Calculated properties

Within r²SCAN shifted to the HSE06 gap, AgS2Sc (space group P3m1) is found to have an energy at which direct absorption first reaches 1 per micrometre of 3.15 eV, a computed absorption onset energy minus bandgap of 0.58 eV, an energy at which direct absorption first reaches 10 per micrometre of 3.22 eV, a coefficient of direct absorption for 589 nm light of 0.00 per μm and a limiting efficiency of a 0.5-micrometre-thick solar cell based on the direct absorption spectrum of 2.5 %. LiH2C5O4 (space group P-1) was studied in r2SCAN, where its EFG Vzz (Li) equals 0.033 ×10²¹ V/m², its EFG asymmetry parameter η at the Li site equals 0.77, its magnitude of CQ(Li) equals 0.032 MHz and its highest ν_NQR(Li) equals 0.018 MHz. Within r2SCAN, Au2ZnIn2 (space group Pmmn) is found to have a number of 5p electrons per indium atom in filled states of 2.3 and a normalized first moment of the occupied In 5p projected density of states about EF of -3.71 eV. ordered MgCuAs0.75P0.25 (space group I4mm) was studied in r2SCAN, where its enthalpy of formation equals -0.44 eV per atom. BaHg (space group Pm-3m) was studied in r²SCAN+rVV10, where its enthalpy of formation equals -0.60 eV per atom. Pd3Zn2Zr2 (space group C2/m) was studied in r2SCAN, where its computed band gap equals 0.00 eV. Within r²SCAN with HSE06 band edges, a nitrogen dopant on an oxygen site in scheelite CaO4W is found to have a trap level Et − Ev (0/−) of 2.28 eV and a trap depth Ec − Et (0/−) of 3.40 eV. Within r²SCAN with HSE06 band edges, Li on Zn's site in ZnBeSe2 (space group I-42d) (in the growth that favours it most) (remark: further charges may be stable) is found to have a ΔEf(q = 0) with the Fermi energy at the VBM of 1.03 eV and a ΔEf(q = -1) with the Fermi energy at the VBM of 1.32 eV. Nd on Y's site in Y2OS2 (space group P21/c) (site 4e at 0.36 0.55 0.25) was studied in r²SCAN with HSE06 band edges (remark: 4f levels left out), where its trap level Et − Ev (+/0) equals 0.09 eV and its trap depth Ec − Et (+/0) equals 3.49 eV. The (100) surface of La2GeS5 (space group Pbam) (7.7 Å film) was studied in r2SCAN, where its surface energy σ equals 0.44 J m-2. Fe3NiO6 (space group Cmmm) (uniaxially strained by -4.5% along [001], zero transverse strain) was studied in r2SCAN, where its density of states within about 0.2 eV of the Fermi energy equals 0.230 states/eV per atom, its spin polarisation near the Fermi level equals -35.16 %, its maximum local spin moment equals 3.824 μ_B, its strain-induced change in total energy equals 22.84 meV atom⁻¹ and its uniaxial tensile stress (negative in compression) equals -16.23 GPa. An interstitial oxygen atom next to an aluminum dopant on a silicon site in β-N4Si3 was studied in PBE0, where its complex binding energy (positive if bound) for (Al_Si-O_i)^{•} from Al_Si^{×} + O_i^{•} equals 0.49 eV, its complex binding energy (positive if bound) for (Al_Si-O_i)^{×} from Al_Si^{×} + O_i^{×} equals 0.52 eV and its complex binding energy (positive if bound) for (Al_Si-O_i)′ from Al_Si′ + O_i^{×} equals 0.40 eV.